DFT results

r2SCAN predicts that Bi4Mg5Ba (P-3m1) has a conventional cell volume of 310.7 Å³ and a number of atoms in the cell of 10.

r2SCAN predicts that CsBC2F8 (P21/m) has a volume of the unit cell of 352.6 Å³ and a number of atoms in the cell of 24.

r2SCAN+D3(BJ) predicts that LiBeAs (P4/nmm) has a unit cell volume of 84.02 Å³, a number of formula units Z of 2 and a volume per atom of 14.00 Å³.

r2SCAN+rVV10 predicts that Sn3Rh (Cmce) has a unit cell volume of 689.9 Å³, a number of formula units Z of 8 and a volume per atom of 21.56 Å³.

PBEsol gives Hf5N4 (R-3m) a unit cell volume (hexagonal axes) of 340.1 Å³, a number of formula units Z of 3 and a volume per atom of 12.60 Å³.

SevenNet-0 (machine-learned potential) predicts that MgSc2CSn (P4/mmm) has a volume of the unit cell of 90.95 Å³ and a number of formula units Z of 1.

r2SCAN+rVV10 predicts that NaCsO (P21/c) has a conventional cell volume of 270.2 Å³, a number of formula units Z of 4 and a volume per atom of 22.52 Å³.

PBE gives Mo4TiB15 (R3m) a cell volume (hexagonal axes, 60 atoms) of 504.6 Å³ and a volume per atom of 8.410 Å³.

r2SCAN predicts that HfGeO4 (I41/amd) has a conventional cell volume of 276.5 Å³ and a number of formula units Z of 4.

optB88-vdW gives Sn3CdO4 (P4mm) a unit cell volume (8 atoms) of 147.2 Å³ and a volume per atom of 18.39 Å³.

r2SCAN predicts that L-Ta3LiO8 has a unit cell volume (Z = 4) of 549.1 Å³.

PBEsol gives AlScBa3O6 (Cmmm) a conventional cell volume of 676.5 Å³ and a number of atoms in the cell of 44.

r2SCAN+rVV10 predicts that Mn2RbCsBr6 (P-6m2) (remark: not the ground state) has a conventional cell volume of 311.7 Å³ and a number of atoms in the cell of 10.

r2SCAN gives GeSi2O6 (Ibam) a cell volume of 522.7 Å³, a number of formula units Z of 4 and a volume per atom of 14.52 Å³.

PET-MAD-S 1.6 (machine-learned potential) gives LaCaNaBr6 (P3) a volume of the unit cell of 253.4 Å³ and a number of atoms in the cell of 9.

r2SCAN+rVV10 predicts that GaNaO2 (Pna21) has a unit cell volume of 206.9 Å³ and a number of formula units Z of 4.

HISS gives PdRuSc2 (P4/mmm) a cell volume V of 67.95 Å³ and a number of formula units Z of 1.

r2SCAN predicts that NiSrH2O (P4/mmm) has a volume of the unit cell of 51.35 Å³ and a number of formula units Z of 1.

HSE06 gives PtScP (F-43m) a conventional cell volume (Z = 4) of 215.5 Å³.

MACE-MPA-0+D3(BJ) (machine-learned potential) predicts that P2Se3 (P-3m1) has a cell volume V (5 atoms) of 105.0 Å³.

r2SCAN+rVV10 predicts that NaZn2AlS4 (Pmn21) has a conventional cell volume (Z = 2) of 335.8 Å³.

r2SCAN predicts that MgCN2 (R-3m) has a conventional cell volume (hexagonal axes, 12 atoms) of 130.3 Å³.

r2SCAN gives Zn7Se6Te (R3m) a unit cell volume (hexagonal axes) of 988.3 Å³, a number of formula units Z of 3 and a volume per atom of 23.53 Å³.

PBEsol predicts that Ba6SSe3Te2 (C2/m) has a unit cell volume (Z = 2) of 888.7 Å³.